At the PBE+D3 level, hexagonal Ce$_7$Ni$_3$ (P6$_3$mc) (remark: it relaxed far from the starting structure) shows a net moment per formula unit of 0.00 μB.